First-principles data

formula; space group; method; result
TaGa2Al; No. 139; PET-OMAD-S (machine-learned potential); unit cell volume (8 atoms) 122.7 Å³
Pt2Au2IrO5; No. 127; r2SCAN meta-GGA; "cell volume 274.8 Å³; number of formula units Z 2"
CdZn4S2Se3; No. 44; HSE06 hybrid DFT; volume of the conventional unit cell (20 atoms) 458.0 Å³
PdSe2 (palladium diselenide); No. 15; r2SCAN meta-GGA; unit-cell volume (12 atoms) 251.6 Å³
beta-tin Ge; I41/amd; PET-MAD-S 1.6 (machine-learned potential); "conventional cell volume 74.84 Å³; number of atoms in the cell 4"
Zr2V3Cr; No. 166; SCAN+rVV10; "conventional cell volume (hexagonal axes) 283.8 Å³; number of formula units Z 3; volume per atom 15.77 Å³"
NaSr4Sb3O12; P21/c; r2SCAN meta-GGA; "volume of the unit cell 534.4 Å³; number of atoms in the cell 40; volume per atom 13.36 Å³"
Ca3Al2O6 (tricalcium aluminate); No. 167; r2SCAN meta-GGA; "cell volume (hexagonal axes) 2707 Å³; number of atoms in the cell 198"
Cr3MoO12; No. 99; GGA-PBE; unit-cell volume (16 atoms) 243.6 Å³
GaBN2; P-62m; DFT-LDA; "unit cell volume 130.4 Å³; number of formula units Z 3"
Ti5W3In2; No. 129; r2SCAN meta-GGA; "unit cell volume 344.4 Å³; number of atoms in the cell 20; volume per atom 17.22 Å³"
PbSi3C2Ge2; Cm; GGA-PBE; "unit cell volume 276.0 Å³; number of formula units Z 2; volume per atom 17.25 Å³"